Calculations on CeFe(PO4)2 (P-3) with r2SCAN+U yield an electric field gradient V_zz at Fe of -2.61 ×10²¹ V/m², a η_Q(Fe) of 0.00, an electric field gradient V_zz at P of -1.19 ×10²¹ V/m² and a η_Q(P) of 0.01. Calculations on the β-(AlxGa1−x)2O3 (x = 0.375)/β-Al0.25In0.25Ga1.5O3 interface, pseudomorphic on β-Ga2O3(001) with a dielectric-dependent hybrid+SOC (remark: this method failed a lab check: barrier for holes) yield a VBO (β-Al0.75Ga1.25O3 − β-Al0.25In0.25Ga1.5O3) of -0.036 eV. Calculations on CaTaIr2 (P4/mmm) with r²SCAN yield a spectral reflectance R(λ) at 450 nm of 49 %, a spectral reflectance R(λ) at 550 nm of 48 %, a spectral reflectance R(λ) at 633 nm of 47 % and a spectral reflectance R(λ) at 650 nm of 48 %. Calculations on CoB (I41/amd) with r2SCAN+SOC yield a Co orbital magnetic moment (spin quantization axis along c) of 0.003 Bohr magnetons and a Co orbital moment for magnetization along the a axis of 0.006 Bohr magnetons. Calculations on Na3PaPu3Te8 (R-3m) with r2SCAN+rVV10 yield a number of 6d electrons per protactinium atom in filled states of 2.5, a number of 5f electrons per protactinium atom in filled states of 1.8, an occupied Pa 5f band center relative to the valence band maximum of -0.73 eV, a number of 6d electrons per plutonium atom in filled states of 2.1, a number of 5f electrons per plutonium atom in filled states of 5.4 and an occupied Pu 5f band center relative to the valence band maximum of -1.15 eV. Calculations on MgIrAs (P-62m) with r²SCAN yield an electric field gradient V_zz at Mg of 0.51 ×10²¹ V/m², a η_Q(Mg) of 0.42, an absolute value of eQV_zz/h at the magnesium nucleus of 2.45 MHz and a highest-frequency Mg NQR line of 0.711 MHz. With r²SCAN, we obtain for Tl2IrF6 (I4/mmm) a mean atoms-in-molecules (AIM) basin volume for Tl of 27.8 Å^3, a mean atoms-in-molecules (AIM) basin volume for Ir of 11.7 Å^3 and a mean atoms-in-molecules (AIM) basin volume for F of 14.7 Å^3. Calculations on double perovskite LiLa2OsO6 with r²SCAN yield a hole mass 19° off the ab-plane normal of 2.3 m₀, a m*_h,b of 3.9 m₀ and a hole effective mass m_h* at 19° from [100] of 5.0 m₀. With r²SCAN, we obtain for NbMnGe (I4/mmm) a Nb local moment of -0.07 Bohr magnetons, a Mn local moment of 2.68 Bohr magnetons and a Ge local moment of -0.05 Bohr magnetons. Calculations on ScAgAs2 (P4/nmm) with r²SCAN yield a dip position in the reflection spectrum of 470 nm and a dip reflectance of 46 %. Calculations on Al on Zr's site in ZrGe2O6 (C2/c) (in the growth that favours it most) with r2SCAN with HSE06 band edges yield a formation energy in the +1 charge state with the Fermi level at the valence band maximum of 1.08 eV, a formation energy in the 0 charge state with the Fermi level at the valence band maximum of 2.14 eV and a formation energy in the -1 charge state with the Fermi level at the valence band maximum of 3.75 eV. Calculations on YPt2Ni3 (P6/mmm) with HISS yield a DOS within ~0.4 eV of E_F of 0.357 states/eV per atom. With r²SCAN, we obtain for the random-alloy phase of Nb1−xVx (x = 0.5) (Im-3m) a mixing energy of 64.6 meV per atom, an alloy interaction parameter of 0.258 eV per shared site, a mass per unit volume of 7.60 g/cm³ and a deviation from Vegard's law, (V − V_Vegard)/V_Vegard of 1.3 %. With r²SCAN, we obtain for CaIn2O4 (Cmcm) (at 600 K) a median mean free path of heat-carrying phonons of 9.8 nm, a median group velocity of heat-carrying phonons of 3.0 km s⁻¹ and a median phonon lifetime (heat-carrying modes) of 2.8 ps. Calculations on Rb2MgBr4 (P21/m) with r2SCAN+rVV10 yield an electric field gradient V_zz at Mg of -0.33 ×10²¹ V/m², a η_Q(Mg) of 0.03, an absolute value of eQV_zz/h at the magnesium nucleus of 1.60 MHz and a highest-frequency Mg NQR line of 0.479 MHz. With r2SCAN+rVV10, we obtain for tetragonal BaWO4 (001) grown on orthorhombic Bi2TeO6 (010) a W_sep of 0.934 J/m^2, a shortest distance across the interface of 2.42 angstrom and an interface dipole of -1.30 eV.